DFT results

According to r²SCAN + SOC, Co6 Mo1 W1 (space group Pmm2) has a mL(Mo) with spins along the c direction of -0.003 μ_B and a m_orb(Mo) for M ∥ b of 0.001 μ_B. According to r2SCAN meta-GGA, Cl1 Ga3 Li4 O12 Si3 (space group P-43n) (remark: signs depend on the cell's orientation) has an ionic contribution to the Pockels coefficient r41 of -0.23 pm/V. At the r²SCAN+rVV10 level, Cs2Sb2Se5 (space group P-1) shows a calculated bandgap energy of 1.02 eV. At the DFT (PBEsol) level, Co1 Hf1 Ni1 Si2 (space group I-4m2) shows an E_form of -0.81 eV per atom. At the r²SCAN+DMFT at 600 K with a fixed double counting level, BaLa2Mn3Sn3 (space group P4/nmm) (double counting: fixed, bands: r2scan, kelvin: 600, wavelength: 5000) shows a paramagnetic gap from the DMFT optics calculation of 0.0 eV, a DMFT-calculated reflectivity R at λ = 5000 nm of 70 %, a DMFT-calculated linear absorption coefficient for 5000 nm light of 14.0 per μm, a ratio of DMFT to DFT optical spectral weight up to 0.5 eV of 50 %, a solar-weighted absorptance of a smooth, flat surface from dynamical mean-field theory of 54 % and a daylight transmittance of a 10 nm film of the metal from dynamical mean-field theory of 33 %. According to r²SCAN+rVV10, Al1 Bi3 Sr3 (space group Cmce) has a bulk modulus B0 of 35 GPa. According to r2SCAN meta-GGA, As2 Sc1 Y2 (space group P4/mbm) has a mean density of states in a window of roughly ±0.4 eV centred on EF of 0.682 states/eV per atom. According to r²SCAN+rVV10, Mo1 O2 Rb2 S2 (space group C2/c) has an average QTAIM charge of Rb of 0.86 e, an average QTAIM charge of Mo of 2.20 e, an average QTAIM charge of O of -1.03 e and an average QTAIM charge of S of -0.93 e. According to r2SCAN meta-GGA, NdPO4 (space group P6222) (at 600 K) has a median mean free path of heat-carrying phonons of 15 nm, a median heat-carrier speed of 3.0 km/s and a median τph (heat carriers) of 4.0 ps. At the r2SCAN meta-GGA level, Cu1 Rh6 Zn1 (space group C2/m) shows an imaginary dielectric function ε2 (interband only) at 3 eV of 15 and an imaginary dielectric function ε2 (interband only) at 5 eV of 5.6. According to r2SCAN meta-GGA, As1 S1 Tb1 (space group Pnma) has a g(EF) of 0.005 per eV per atom. According to r²SCAN+rVV10, K4SnSiSe6 (space group P1) has an E(VB) − E(VB−1) of 0.02 eV. According to DFT (PBEsol), Ge replacing Ga (GeGa) in Ag1 Cd2 Ga1 S2 Se2 (space group Pm) (on 1 of 4 sublattice sites) has a ΔE_sub of 0.72 eV. According to r2SCAN meta-GGA, Ba2RhHfO6 (space group Fm-3m) has an imaginary dielectric function ε2 (interband only) at 3 eV of 0.92 and an imaginary dielectric function ε2 (interband only) at 5 eV of 5.5. According to r²SCAN + SOC, Ag2 Hg1 Se3 Si1 Te1 (space group Cm) (remark: The undoped crystal's own electrons and holes change the coefficient by 10 μV/K or more up to 10¹⁹ per cm³ at 600 K and up to 10²⁰ at 900 K, and the second set's often at heavier doping and lower temperature too. Those values, of which some even have their sign reversed, hang on the gap, and on giving electrons and holes the same relaxation time. r2SCAN usually makes a gap too narrow. HSE06 gives these bands a gap of 0.81 eV) has an undoped electrical conductivity normalised by relaxation time τ (third principal axis, 300 K) of 0.0029 ×10¹⁸ per Ω m s, an undoped electrical conductivity normalised by relaxation time τ (third principal axis, 600 K) of 0.18 ×10¹⁸ per Ω m s and an undoped electrical conductivity normalised by relaxation time τ (third principal axis, 900 K) of 0.78 ×10¹⁸ per Ω m s. At the HSE06 hybrid DFT level, Ni1 O22 Sr2 V11 (space group Pm) shows a largest sphere-integrated Ni moment magnitude of 1.64 μ_B and a largest sphere-integrated V moment magnitude of 1.45 μ_B. At the r2SCAN meta-GGA level, Cs4 O17 Pa3 Si4 (space group C2/m) shows a total ms (with SOC) of 0.84 μB per formula unit. At the r2SCAN meta-GGA level, As3 La2 Pt4 Zn1 (space group P-4m2) shows an imaginary dielectric function ε2 (interband only) at 0.5 eV of 84, an imaginary dielectric function ε2 (interband only) at 0.75 eV of 29, an imaginary dielectric function ε2 (interband only) at 1 eV of 17, an imaginary dielectric function ε2 (interband only) at 1.25 eV of 16, an imaginary dielectric function ε2 (interband only) at 1.5 eV of 13 and an imaginary dielectric function ε2 (interband only) at 2 eV of 16. At the r2SCAN meta-GGA level, Ti6ZnC (space group R-3) shows an E_form of -0.26 eV per atom. According to r2SCAN meta-GGA, Ag4 Al5 La2 (space group Immm) has a principal component of the electric field gradient at the lanthanum site of 5.05 ×10²¹ V/m², a (Vxx − Vyy)/Vzz at the La site of 0.15, a magnitude of CQ(La) of 25.2 MHz, a frequency of the uppermost La NQR line of 5.38 MHz, a principal component of the electric field gradient at the silver site of -6.44 ×10²¹ V/m² and a (Vxx − Vyy)/Vzz at the Ag site of 0.25. At the MACE-MPA-0 (machine-learned potential) level, YCdAsO (space group P4/nmm) (on the lattice of YZnAsO) shows an elastic stiffness constant C44 of 22.19 GPa, a polycrystalline Poisson's ratio ν (Hill average) of 0.370, a speed of sound (longitudinal, polycrystalline) of 4.662 km/s, a vt (polycrystal) of 2.118 km/s and a ΘD (elastic) of 274.5 K. At the r²SCANh level, MgZnIn4Ge2N8 (space group Pc) shows a mean atomic volume of 13.3 A^3/atom. At the HISS level, V2RhCo (space group P4/mmm) shows a mean density of states in a window of roughly ±0.2 eV centred on EF of 0.778 states/eV per atom and a mean magnitude of the group velocity on the Fermi surface of 4.739 10⁵ m/s. According to r²SCAN+U+rVV10, Ba8CaCdSc2Ru2Mo2O24 (space group Pmm2) has a maximum local magnetic moment of 1.50 μ_B, a magnetisation μ0M of 0.00 T and an energy gain of the FM state over the most stable alternative spin configuration of -28 meV per magnetic atom. At the r2SCAN meta-GGA level, Cu5 Ga2 Ni1 (space group P4/mmm) shows a partial DOS of Ni 3d states at EF per eV and Ni atom of 0.63, a partial DOS of Cu 3d states at EF per eV and Cu atom of 0.11, a partial DOS of Ga 4s states at EF per eV and Ga atom of 0.11 and a partial DOS of Ga 4p states at EF per eV and Ga atom of 0.39. At the r2SCAN meta-GGA level, the (0001) surface of Mg5Ta4O15 (space group P3) shows a surface formation energy of 0.83 J/m². According to r2SCAN meta-GGA, Mg1 P2 Pt7 Sb2 (space group I4/mmm) has a bandgap calculated with spin–orbit coupling (SOC) of 0.00 eV. According to BEEF-vdW, Cd1 Ga2 Zr1 (space group P4/mmm) has a mean density of states in a window of roughly ±0.2 eV centred on EF of 0.316 states/eV per atom. At the r²SCAN+U+rVV10 level, F5 Se2 V1 (space group P-1) shows a me* at 2° from a of 0.24 mₑ, an effective electron mass at 23° to the b* axis of 2.9 mₑ and an electron effective mass at 20° from [11−1] of 14 mₑ. According to r²SCAN+U, Ca2 Cr1 F6 (space group P42/mnm) has a Curie temperature (Tc) of 1.2 K, a magnetic transition temperature (MFA) of 1.6 K, a paramagnetic Curie temperature θp of 1.6 K, a magnon energy bandwidth of 0.32 meV, a spin wave stiffness parameter Dsw of 1.0 meV Å² and a magnetic exchange stiffness (Aex) of 0.01 pJ/m. At the DFT (PBEsol) level, Ga2 Pt2 Sc1 Zn2 (space group R-3m) shows a mean density of states in a window of roughly ±0.2 eV centred on EF of 0.369 states/eV per atom, an isotropic shear modulus μ (Hill approximation) of 39.63 GPa, a VRH Young's modulus of 108.4 GPa, an elastic stiffness constant C11 of 238.4 GPa, an elastic stiffness constant C12 of 137.8 GPa and an elastic stiffness constant C13 of 71.12 GPa. According to r2SCAN meta-GGA, YGa5Al (space group P4/mmm) has a plasma frequency of 6.13 eV, a root-mean-square Fermi velocity of 8.82 ×10⁵ m/s, a product of electrical resistivity ρ and carrier mean free path λ of 12.2 ×10⁻¹⁶ Ω m², an ωp,min of 5.57 eV, a plasma frequency along the direction where it is highest of 6.39 eV and a ρ × λ (best axis) of 11.7 ×10⁻¹⁶ Ω m².